Simulation summary

MoPt3 [Pmmn] by r²SCAN -> unit cell dimension a 4.568 angstrom, lattice parameter b 5.481 angstrom, c lattice constant 4.855 angstrom, mass density 18.61 g cm⁻³, ⟨d_NN⟩ 2.730 angstrom, shortest Pt nearest-neighbor distance 2.728 angstrom
Rb₅Pu₃O₁₂ [P-62m] by r2SCAN+U -> theoretical band gap including spin-orbit coupling 0.00 eV
CuHgF₃ [P-1] by r²SCAN -> electron effective mass 6.90 mₑ
SrAgCrTe₃ [P2₁/m] by PET-OMat-S (machine-learned potential) -> bulk elastic modulus 31 GPa
La₂Zn₅Sn [Cmcm], 119Sn Mössbauer spectroscopy by r²SCAN -> Sn Mössbauer shift δ (w.r.t. CaSnO₃ or SnO₂) 1.79 mm/s, quadrupole splitting (QS) at the Sn site 0.67 mm/s, principal component of the electric field gradient at the tin site -7.93 ×10²¹ V/m², η_Q(Sn) 0.34
SrAs₂O₆ [P-31m] by r²SCAN -> mass density 4.93 g cm⁻³, energy relative to the most stable decomposition products -93 meV per atom, atomisation energy per atom 4.66 eV per atom
Zr₃Ir [Pm-3n] by r²SCAN -> mass density 9.800 g cm⁻³, ⟨d_NN⟩ 2.782 angstrom, unit cell dimension a 5.405 angstrom, average distance from Zr to its 14 nearest neighbors 3.141 angstrom
pentafluorophenylsilver (AgC₆F₅) [Cmcm], V_F, site 8g at 0.24 0.16 0.25 by r2SCAN+rVV10 with HSE06 band edges (remark: further charges may be stable) -> (0/1+) charge transition level above the VBM 0.09 eV, (0/1+) charge transition level below the CBM 3.91 eV, (1−/0) charge transition level above the VBM 2.84 eV, (1−/0) charge transition level below the CBM 1.15 eV
Cu₂ZnSiSe₂S₂ [C2], at 600 K by r²SCAN -> median mean free path of heat carriers 78 nm, median v_g (heat carriers) 2.8 km/s, median phonon scattering time for heat-carrying modes 23 ps
C₁₁H₁₇NO₃S [P-1] by r2SCAN+rVV10 -> average QTAIM charge of C 0.05 e, average QTAIM charge of H 0.10 e, average QTAIM charge of O -1.33 e, average QTAIM charge of N -1.49 e, average QTAIM charge of S 3.23 e
Cd₄Zn₃S₅Te₂ [R3m], at 3 GPa by PBEsol -> average volume per atom 23.5 Å³ per atom
Sc₂Ni₂₁B₆ [Fm-3m], (111) facet by RPBE -> adsorption energy of atomic hydrogen at the GGA-RPBE level -0.56 eV, CH₃ adsorption energy (RPBE) 0.56 eV, DFT-RPBE adsorption energy of atomic hydrogen minus that of CH₃ -1.12 eV
Mg₄P₆ON₁₂ [I-43m], electron carriers by HSE06 + SOC -> Seebeck coefficient at room temperature and a carrier concentration of 1e+18 cm⁻³ -433 μV/K, Seebeck coefficient at room temperature and a carrier concentration of 1e+19 cm⁻³ -240 μV/K, Seebeck coefficient at room temperature and a carrier concentration of 1e+20 cm⁻³ -85 μV/K, Seebeck coefficient at room temperature and a carrier concentration of 1e+21 cm⁻³ -26 μV/K
CuAuSn [I4/mmm] by r²SCAN -> electronic density of states N(E_F) with SO coupling 0.30 per eV per atom
Ge₃P₇Se₃ [P2₁] by r2SCAN+rVV10 -> shear modulus of elasticity 14 GPa, elastic modulus (E) 36 GPa
CrV(P₂O₇)₂ [P1] by r2SCAN+U -> shear modulus of elasticity 45.5 GPa, elastic modulus (E) 113 GPa, Poisson's ratio ν 0.24, mass density 2.97 g cm⁻³, K 61.9 GPa, A^U 2.2
BaGa₂Se₄ [Cccm], Se_Ga, in the growth that favours it most by r2SCAN+rVV10 with HSE06 band edges -> ΔH_f (E_F = E_VBM + E_g/2) 1.58 eV
SnSi₅C₂Ge₄ [P3m1], V_Ge× (site 3 of 4), 36-atom cell by AM05 -> average DOS within approximately ±0.4 eV of the Fermi level 0.190 states/eV per atom
film of Ag₃Sn (001) on Nb (100) by r2SCAN+rVV10 -> interface separation energy 2.95 J/m², shortest nearest-neighbour distance across the interface 2.81 angstrom, contact potential across the interface 0.75 eV
Ca₂In₂O₅ [Ima2] by r²SCAN -> shortest In–O distance 2.03 angstrom, shortest Ca–O distance 2.29 angstrom
MnW2Se2S4 [Pc] by r2SCAN+rVV10 -> elastic stiffness constant C44 73.9 GPa, elastic stiffness constant C55 14.2 GPa, elastic stiffness constant C66 13.0 GPa, elastic stiffness constant C15 0.7 GPa, elastic stiffness constant C25 -2.4 GPa, elastic stiffness constant C35 -16.9 GPa
Sc₂InN₃ [C2/m] by PBEsol -> formation enthalpy -1.29 eV per atom
olivine-type CaYGaO₄, at 300 K by r²SCAN -> a-axis phonon thermal conductivity κ_ph 7.8 W/m·K, lattice thermal conductivity along the b axis 11 W/m·K, κ_L along c 10 W/m·K
CaAu2Al [R-3m], (11-20) surface, 8.9 Å film by HSE06 -> WF 3.99 eV
Ni₃Pt₄Al₂ [C2/m] by r²SCAN -> total magnetic moment per atom 0.22 Bohr magnetons per atom
Fe6GaCd [P4/mmm], on the lattice of Fe6GaIn by PBEsol+DMFT -> largest local d moment surviving at long times in the paramagnet 2.211 μB, largest instantaneous d-shell moment m_inst 2.537 μB
Ti₄Ru₅Ga [P4/mmm] by r²SCAN -> Ti 3d PDOS per atom integrated over occupied states 2.7, centre of gravity of the occupied Ti 3d states with respect to the Fermi energy -2.49 eV, Ru 4d PDOS per atom integrated over occupied states 7.4, centre of gravity of the occupied Ru 4d states with respect to the Fermi energy -2.63 eV, Ga 4s PDOS per atom integrated over occupied states 1.0, centre of gravity of the occupied Ga 4s states with respect to the Fermi energy -7.39 eV
Tm2Au2Sn [P42/mnm] by r²SCAN -> unscreened free-electron (Drude) plasma energy 3.28 eV, minimum Drude plasma frequency over polarization directions 2.82 eV, first (lowest) plasmon energy 14.34 eV, fraction of incident sunlight absorbed by an opaque specimen 37 %, light transmittance τ_v of a 10 nm layer 19 %, energy width ΔE of the hyperbolic window 0.00 eV
Ti₂Rh₂BiSb [Pm] by r²SCAN -> Bi 6p PDOS per atom integrated over occupied states 3.6, occupied Bi 6p band center relative to the valence band maximum -3.30 eV, Sb 5s PDOS per atom integrated over occupied states 1.5, occupied Sb 5s band center relative to the valence band maximum -10.10 eV, Sb 5p PDOS per atom integrated over occupied states 3.6, occupied Sb 5p band center relative to the valence band maximum -3.50 eV
Mo₃Nb₃Pt₂ [R32] by HSE06 (remark: doubtful: it includes the strain energy of another functional's geometry) -> formation enthalpy -0.31 eV per atom
BaCaHfSnO₆ [F-43m] by r²SCAN -> electron effective mass 0.38 mₑ
LiGdPt4 [F-43m] by r²SCAN -> electronic density of states N(E_F) with SO coupling 0.76 per eV per atom